{"formula": "Au3PdNa4", "sg": "Im-3m", "xc": "r²SCAN", "cell volume [Å³]": 316.8, "number of formula units Z": 2, "volume per atom [Å³]": 19.80}
{"formula": "Ga4PdIr2Ba", "sg": "R-3m", "xc": "r²SCAN", "cell volume (hexagonal axes) [Å³]": 455.8, "number of atoms in the cell": 24}